With r2SCAN+rVV10, we obtain for Ge2TeS2 in Cc an elastic stiffness constant C44 of 7.2 GPa, an elastic stiffness constant C55 of 8.4 GPa, an elastic stiffness constant C66 of 13.8 GPa, an elastic stiffness constant C15 of -0.9 GPa, an elastic stiffness constant C25 of -0.7 GPa and an elastic stiffness constant C35 of -1.1 GPa.